Simulation summary

Formula & Symmetry & Functional & Result \\
\hline
Zr₉W₄B & P6₃/mmc & DFT-r2SCAN & unscreened Drude plasma frequency ħω_p 1.70 eV; minimum Drude plasma frequency over polarization directions 1.52 eV; lowest plasmon energy 18.90 eV; total solar absorptance of an opaque surface 40 %; visible light transmission (VLT) through a 10 nm film 18 %; width of the hyperbolic region 0.00 eV \\
BaPt₆B₂ & P6/mmm & DFT-r2SCAN & unscreened Drude plasma frequency ħω_p 4.75 eV; minimum Drude plasma frequency over polarization directions 4.58 eV; total solar absorptance of an opaque surface 43 %; visible light transmission (VLT) through a 10 nm film 31 %; width of the hyperbolic region 0.00 eV \\
Nb₂Fe₃Pt & P6₃/mmc & DFT-r2SCAN & unscreened Drude plasma frequency ħω_p 2.51 eV; minimum Drude plasma frequency over polarization directions 1.83 eV; lowest plasmon energy 18.13 eV; plasmonic figure of merit −ε′/ε″ at 633 nm 0.20; total solar absorptance of an opaque surface 36 %; visible light transmission (VLT) through a 10 nm film 18 % \\
Y3Mg3RhCu2 & P-62m & DFT-r2SCAN & unscreened Drude plasma frequency ħω_p 3.39 eV; minimum Drude plasma frequency over polarization directions 2.73 eV; lowest plasmon energy 11.98 eV; plasmonic figure of merit −ε′/ε″ at 633 nm 0.58; total solar absorptance of an opaque surface 36 %; visible light transmission (VLT) through a 10 nm film 38 % \\
LaRuGeSi2 & I4mm & DFT-r2SCAN & unscreened Drude plasma frequency ħω_p 4.04 eV; minimum Drude plasma frequency over polarization directions 3.61 eV; lowest plasmon energy 15.93 eV; total solar absorptance of an opaque surface 44 %; visible light transmission (VLT) through a 10 nm film 23 %; width of the hyperbolic region 0.00 eV \\
Ba₄MnTa₃O₁₂ & Im3̄m & r2SCAN+U & unscreened Drude plasma frequency ħω_p 1.96 eV; lowest plasmon energy 0.93 eV; energy width of the transparent range above the plasmon 2.96 eV; total solar absorptance of an opaque surface 83 %; visible light transmission (VLT) through a 10 nm film 93 %; mean imaginary part of the interband dielectric function from 800 to 2500 nm 0.28 \\
Pd₈GaSn₂ & Immm & DFT-r2SCAN & unscreened Drude plasma frequency ħω_p 5.53 eV; minimum Drude plasma frequency over polarization directions 4.81 eV; plasmonic figure of merit −ε′/ε″ at 633 nm 0.49; total solar absorptance of an opaque surface 35 %; visible light transmission (VLT) through a 10 nm film 32 %; width of the hyperbolic region 0.00 eV \\
Y₄Cu₃In & R3̄m & DFT-r2SCAN & unscreened Drude plasma frequency ħω_p 3.66 eV; minimum Drude plasma frequency over polarization directions 3.60 eV; lowest plasmon energy 12.18 eV; plasmonic figure of merit −ε′/ε″ at 633 nm 0.04; total solar absorptance of an opaque surface 46 %; visible light transmission (VLT) through a 10 nm film 39 % \\
Ca3Ga4Ge2 & P-62m & DFT-r2SCAN & unscreened Drude plasma frequency ħω_p 4.17 eV; minimum Drude plasma frequency over polarization directions 3.75 eV; lowest plasmon energy 13.28 eV; total solar absorptance of an opaque surface 39 %; visible light transmission (VLT) through a 10 nm film 14 %; width of the hyperbolic region 0.00 eV \\
Sc₅Ge₃ & P6₃/mcm & DFT-r2SCAN & unscreened Drude plasma frequency ħω_p 1.73 eV; lowest plasmon energy 15.69 eV; total solar absorptance of an opaque surface 51 %; visible light transmission (VLT) through a 10 nm film 24 %; width of the hyperbolic region 0.00 eV; mean imaginary part of the interband dielectric function from 800 to 2500 nm 20 \\
SrInGe & Pnma & DFT-r2SCAN & unscreened Drude plasma frequency ħω_p 3.11 eV; minimum Drude plasma frequency over polarization directions 1.91 eV; lowest plasmon energy 12.02 eV; total solar absorptance of an opaque surface 48 %; visible light transmission (VLT) through a 10 nm film 21 %; width of the hyperbolic region 0.00 eV \\
HfZrSn4 & Amm2 & DFT-r2SCAN & unscreened Drude plasma frequency ħω_p 3.29 eV; minimum Drude plasma frequency over polarization directions 2.13 eV; lowest plasmon energy 15.10 eV; total solar absorptance of an opaque surface 42 %; visible light transmission (VLT) through a 10 nm film 17 %; width of the hyperbolic region 0.00 eV \\